PET-OMAD-S (machine-learned potential) gives Ge4Pt2Ta3Zr (No. 2) a volume of 17 Å³/atom.